{"formula": "YbC6", "sg": "P63/mmc", "xc": "r²SCAN", "average Bader volume per Yb atom [Å^3]": 19.0, "average Bader volume per C atom [Å^3]": 8.7}